First-principles data

Mo5TiGe2 [No. 115] was studied in SevenNet-0 (machine-learned potential), where its unit cell volume equals 122.3 Å³, its number of formula units Z equals 1 and its volume per atom equals 15.29 Å³.

VBiPbO5 [No. 12] was studied in r2SCAN+rVV10, where its unit-cell volume (Z = 4) equals 482.9 Å³.

PbMgLi2 [No. 194] was studied in GGA-PBE, where its unit cell volume equals 183.1 Å³ and its number of atoms in the cell equals 8.

GaNiV [No. 107] was studied in HSE, where its unit cell volume (6 atoms) equals 74.03 Å³.

WNi3 [Pm-3n] was studied in HSE, where its conventional cell volume (8 atoms) equals 93.30 Å³.

AlSc3O6 [No. 146] was studied in MACE-MPA-0 (machine-learned potential), where its cell volume V (hexagonal axes) equals 331.8 Å³ and its number of formula units Z equals 3.

Within r2SCAN+rVV10, HgCsSb [No. 187] is found to have a unit cell volume of 118.1 Å³ and a number of atoms in the cell of 3.

Ga5CoO9 [No. 2] was studied in r²SCAN, where its volume of the conventional unit cell (30 atoms) equals 307.2 Å³.